Computed values

orthorhombic Cd2GeP4 (Pnma) | r²SCAN | heat capacity per unit mass at constant volume and 298 K: 0.369 kJ/(kg K)
orthorhombic Cu4S3 (P21212) | r²SCAN | density ρ: 5.17 g cm⁻³ | energy above the convex hull of competing phases: -1 meV atom⁻¹ | cohesive energy (E_coh): 3.77 eV per atom | DOS(E_F): 0.75 per eV per atom
AcZn2PAsN3 (Cm) | PET-OMat-S (machine-learned potential) | arithmetic mean of the Voigt and Reuss shear moduli: 25.39 GPa | E_VRH: 67.73 GPa | highest Γ-point phonon frequency of the simulation cell: 923.7 cm^-1 | Poisson's ratio ν_H in the Hill approximation: 0.334 | longitudinal sound velocity v_l (polycrystalline): 3.915 km s⁻¹ | transverse wave speed c_T in a polycrystalline solid: 1.955 km s⁻¹
tetragonal TiHf3O8 (I-42m), (112) slab, outermost layer 2 O, subsurface O, from the bulk band edges | r²SCAN | E_vac − E_CBM: 3.84 eV